We ran MACE-MPA-0 (machine-learned potential) on YWB4 (Pbam) and found that its cell volume is 254.4 Å³ and its number of atoms in the cell is 24.
When AlCuBa (No. 198) is calculated with r2SCAN, the cell volume (Z = 4) is 319.4 Å³.